Calculated properties

We ran DFT (r2SCAN) on L12 Zr3In and found that its energy above hull is 0.0 meV/atom, its cohesive energy is 5.17 eV/atom, its states at Fermi level is 0.70 per eV per atom, its unenhanced Sommerfeld coefficient is 6.64 mJ/(mol K²) and its density is 7.25 g/cm³.
When Ba3Nb16O23 (space group Cmmm, orthorhombic) is calculated with DFT (r2SCAN), the energy above hull is 0.0 meV/atom, the cohesive energy is 6.78 eV/atom, the states at Fermi level is 0.17 per eV per atom, the unenhanced Sommerfeld coefficient is 16.4 mJ/(mol K²) and the density is 6.90 g/cm³.
We ran DFT (r2SCAN) on Rb2Cd3ZnF12 (space group R-3m, rhombohedral) and found that its energy above hull is 67 meV/atom, its cohesive energy is 3.24 eV/atom, its states at Fermi level is 0.24 per eV per atom, its unenhanced Sommerfeld coefficient is 10.3 mJ/(mol K²) and its density is 4.09 g/cm³.
We ran DFT (r2SCAN) on Zr3NiSi2 (space group Pnma, orthorhombic) and found that its energy above hull is 38 meV/atom, its cohesive energy is 6.02 eV/atom, its states at Fermi level is 0.65 per eV per atom, its unenhanced Sommerfeld coefficient is 9.24 mJ/(mol K²) and its density is 6.06 g/cm³.
When MgNiAu2 (space group P4/mmm, tetragonal) is calculated with DFT (r2SCAN), the energy above hull is 52 meV/atom, the cohesive energy is 3.61 eV/atom, the states at Fermi level is 0.24 per eV per atom, the unenhanced Sommerfeld coefficient is 2.24 mJ/(mol K²), the density is 12.99 g/cm³ and the formation energy with spin-orbit coupling is -0.325 eV/atom.
When ScAmSe3 (space group Cmcm, orthorhombic) is calculated with DFT (r2SCAN), the energy above hull is 38 meV/atom, the cohesive energy is 4.65 eV/atom, the states at Fermi level is 0.56 per eV per atom, the unenhanced Sommerfeld coefficient is 6.60 mJ/(mol K²), the density is 7.13 g/cm³ and the formation energy with spin-orbit coupling is -1.890 eV/atom.
When Sc2Rh5GeB2 (space group P4/mbm, tetragonal) is calculated with DFT (r2SCAN), the energy above hull is 0.0 meV/atom, the cohesive energy is 6.07 eV/atom, the states at Fermi level is 0.19 per eV per atom, the unenhanced Sommerfeld coefficient is 4.4 mJ/(mol K²) and the density is 8.83 g/cm³.
When Hf3Ru4In (space group R-3m, rhombohedral) is calculated with DFT (r2SCAN), the energy above hull is 0.0 meV/atom, the cohesive energy is 6.55 eV/atom, the states at Fermi level is 0.46 per eV per atom, the unenhanced Sommerfeld coefficient is 8.72 mJ/(mol K²), the density is 13.14 g/cm³ and the formation energy with spin-orbit coupling is -0.721 eV/atom.
When ScMg4 (space group I4/m, tetragonal) is calculated with DFT (r2SCAN), the energy above hull is 58 meV/atom, the cohesive energy is 2.14 eV/atom, the states at Fermi level is 0.65 per eV per atom, the unenhanced Sommerfeld coefficient is 7.65 mJ/(mol K²) and the density is 2.05 g/cm³.
We ran DFT (r2SCAN) on LaMgGa (space group P-62m, hexagonal) and found that its energy above hull is 0.0 meV/atom, its cohesive energy is 3.38 eV/atom, its states at Fermi level is 0.15 per eV per atom, its unenhanced Sommerfeld coefficient is 1.05 mJ/(mol K²) and its density is 5.03 g/cm³.
When Cu2PdGeSe4 (space group I-42m, tetragonal) is calculated with DFT (r2SCAN), the energy above hull is 93 meV/atom, the cohesive energy is 3.48 eV/atom, the states at Fermi level is 0.58 per eV per atom, the unenhanced Sommerfeld coefficient is 10.96 mJ/(mol K²) and the density is 5.94 g/cm³.
We ran DFT (r2SCAN) on Sc5Ni2Ga5 (space group C2/m, monoclinic) and found that its energy above hull is 34 meV/atom, its cohesive energy is 4.29 eV/atom, its states at Fermi level is 0.71 per eV per atom, its unenhanced Sommerfeld coefficient is 20.2 mJ/(mol K²) and its density is 5.51 g/cm³.
When Hf2Cu2Zn15 (space group R-3m, rhombohedral) is calculated with DFT (r2SCAN), the energy above hull is 33 meV/atom, the cohesive energy is 2.37 eV/atom, the states at Fermi level is 0.25 per eV per atom, the unenhanced Sommerfeld coefficient is 11.0 mJ/(mol K²), the density is 8.96 g/cm³ and the formation energy with spin-orbit coupling is -0.129 eV/atom.
We ran r2SCAN+rVV10 on Ru2I3Br3 (space group Pm, monoclinic) and found that its energy above hull is 6 meV/atom, its cohesive energy is 3.04 eV/atom, its states at Fermi level is 0.18 per eV per atom, its unenhanced Sommerfeld coefficient is 3.36 mJ/(mol K²), its density is 5.73 g/cm³ and its formation energy with spin-orbit coupling is -0.265 eV/atom.
We ran DFT (r2SCAN) on Ca3Ni6SiB2 (space group R-3m) and found that its energy above hull is 2 meV/atom, its cohesive energy is 4.68 eV/atom, its states at Fermi level is 0.39 per eV per atom, its unenhanced Sommerfeld coefficient is 11.0 mJ/(mol K²) and its density is 5.41 g/cm³.
When CsNpRuS3 (space group P2_1/m, monoclinic) is calculated with r2SCAN+rVV10, the energy above hull is 125 meV/atom, the cohesive energy is 4.95 eV/atom, the states at Fermi level is 0.22 per eV per atom, the unenhanced Sommerfeld coefficient is 3.12 mJ/(mol K²), the density is 5.66 g/cm³ and the formation energy with spin-orbit coupling is -1.329 eV/atom.